{"formula": "Si: silicon with 1 C and 3 O added, and 1 Si removed, structure 1d1a78", "xc": "PBEsol", "energy change from the start [eV]": -0.19}